{"formula": "Ag2Cu3NiSn2", "sg": "Pm", "xc": "MACE-MPA-0 (machine-learned potential)", "volume of the conventional unit cell (Z = 1) [Å³]": 126.5}
{"formula": "rutile SnO2", "sg": "P42/mnm", "xc": "WC", "cell volume (Z = 2) [Å³]": 75.50, "volume per atom [Å³]": 12.58}
{"formula": "hexagonal intermetallic Li5Pd", "sg": "P-62m", "xc": "vdW-DF3-opt2", "cell volume V (6 atoms) [Å³]": 94.47}
{"formula": "monoclinic nickel palladium silicide NiPdSi2", "sg": "P2_1/m", "xc": "DFT-r2SCAN", "volume of the unit cell [Å³]": 107.1, "number of atoms in the cell": 8}
{"formula": "tetragonal intermetallic MgZr2Mo", "sg": "P4/mmm", "xc": "DFT-r2SCAN", "volume of the conventional unit cell [Å³]": 82.60, "number of atoms in the cell": 4}
{"formula": "Mn2AlCr3S8", "sg": "R-3m", "xc": "DFT-r2SCAN", "unit cell volume (hexagonal axes) [Å³]": 775.7, "number of formula units Z": 3}
{"formula": "Ta2O5", "sg": "Pmmn", "xc": "CHGNet 0.3.0+D3(BJ) (machine-learned potential)", "cell volume V [Å³]": 196.1, "number of atoms in the cell": 14}
{"formula": "Cd6Cu", "sg": "R-3", "xc": "DFT-HSE06", "unit cell volume (hexagonal axes) [Å³]": 438.4, "number of formula units Z": 3, "volume per atom [Å³]": 20.88}
{"formula": "triclinic intermetallic BaCaSn", "sg": "P-1", "xc": "DFT-PBEsol", "unit-cell volume [Å³]": 223.4, "number of atoms in the cell": 6}
{"formula": "elpasolite BiCl6Cs2Na", "xc": "optB86b-vdW", "cell volume V [Å³]": 1266, "number of formula units Z": 4}
{"formula": "trigonal barium lead aluminum oxide Ba2Pb2Al2O7", "sg": "P-3", "xc": "DFT-r2SCAN", "unit cell volume (Z = 1) [Å³]": 219.1}
{"formula": "B1 MgTe", "xc": "r2SCAN+rVV10", "conventional cell volume [Å³]": 208.6, "number of atoms in the cell": 8}
{"formula": "tetragonal intermetallic Co2NiAl", "sg": "P4/mmm", "xc": "OFR2", "cell volume [Å³]": 44.04, "number of formula units Z": 1}
{"formula": "cubic intermetallic Y2PdAg", "sg": "Fm-3m", "xc": "HSEsol", "unit cell volume [Å³]": 351.1, "number of formula units Z": 4}
{"formula": "orthorhombic intermetallic TiV2Mo9", "sg": "Immm", "xc": "DFT-PBEsol", "unit cell volume [Å³]": 356.9, "number of formula units Z": 2}
{"formula": "tetragonal intermetallic Co4Ni4Pd", "sg": "I4/mmm", "xc": "DFT-r2SCAN", "volume of the unit cell [Å³]": 200.3, "number of atoms in the cell": 18}
{"formula": "SrPdBr6", "sg": "R-3", "xc": "DFT-PBEsol", "unit cell volume (hexagonal axes, Z = 3) [Å³]": 701.2}
{"formula": "orthorhombic beryllium zinc chloride Be2ZnCl6", "sg": "C222", "xc": "DFT-r2SCAN", "conventional cell volume (Z = 2) [Å³]": 504.9}
{"formula": "rhombohedral vanadium palladium carbide V2Pd2C", "sg": "R-3m", "xc": "rMS-RPBEl", "cell volume V (hexagonal axes) [Å³]": 185.9, "number of atoms in the cell": 15}
{"formula": "hexagonal tantalum carbide TaC2", "sg": "P6/mmm", "xc": "SCAN", "volume of the unit cell (3 atoms) [Å³]": 27.34}
{"formula": "orthorhombic CaO5PbSTi2", "sg": "Amm2", "xc": "r2SCAN+rVV10", "unit cell volume [Å³]": 291.4, "number of atoms in the cell": 20}
{"formula": "Y2Ni3P4", "sg": "P-4m2", "xc": "DFT-r2SCAN", "cell volume (9 atoms) [Å³]": 136.0}
{"formula": "monoclinic AsBiP2Sc4", "sg": "P2/m", "xc": "DFT-PBEsol", "unit cell volume (8 atoms) [Å³]": 162.9, "volume per atom [Å³]": 20.36}
{"formula": "monoclinic LiSSbSe", "sg": "Pm", "xc": "DFT-r2SCAN", "unit cell volume (Z = 1) [Å³]": 94.24}
{"formula": "monoclinic AlNScSi2Zr4", "sg": "C2/m", "xc": "DFT-PBEsol", "cell volume V [Å³]": 610.9, "number of formula units Z": 4}
{"formula": "Ag2MnSn", "sg": "Fm-3m", "xc": "PET-OMat-S (machine-learned potential)", "unit cell volume [Å³]": 299.2, "number of atoms in the cell": 16, "volume per atom [Å³]": 18.70}
{"formula": "TiNbNi2Zn2", "sg": "P-3m1", "xc": "PET-OMAD-S (machine-learned potential)", "cell volume (Z = 1) [Å³]": 79.14, "volume per atom [Å³]": 13.19}
{"formula": "rhombohedral sodium indium aluminum selenide Na4In3AlSe8", "sg": "R-3m", "xc": "DFT-r2SCAN", "unit cell volume (hexagonal axes) [Å³]": 1121, "number of formula units Z": 3}
{"formula": "monoclinic magnesium zinc oxide MgZnO2", "sg": "C2/m", "xc": "r2SCAN+D3(BJ)", "cell volume V [Å³]": 150.2, "number of formula units Z": 4}
{"formula": "Th2PO2I", "sg": "P4mm", "xc": "DFT-r2SCAN", "unit-cell volume [Å³]": 134.9, "number of atoms in the cell": 6, "volume per atom [Å³]": 22.49}
{"formula": "monoclinic CoGePd3Si3", "sg": "Pm", "xc": "PET-MAD-S 1.6 (machine-learned potential)", "unit cell volume [Å³]": 114.0, "number of atoms in the cell": 8, "volume per atom [Å³]": 14.24}
{"formula": "SmZnSi", "sg": "P4/nmm", "xc": "DFT-PBE", "volume of the conventional unit cell [Å³]": 126.1, "number of atoms in the cell": 6}